Calculated properties

Within r2SCAN, Zr9Mo4Co [P63/mmc] is found to have a (ρλ)_max (worst transport axis) of 28.0 ×10⁻¹⁶ Ω m². Sc2IrCu [P4/mmm] was studied in r2SCAN, where its (ρλ)_max (worst transport axis) equals 13.6 ×10⁻¹⁶ Ω m². Within r2SCAN, NbV2Au2 [I4/mmm] is found to have a (ρλ)_max (worst transport axis) of 25.3 ×10⁻¹⁶ Ω m². Sr2Au5Ga2 [P4/mmm] was studied in r2SCAN, where its (ρλ)_max (worst transport axis) equals 19.6 ×10⁻¹⁶ Ω m².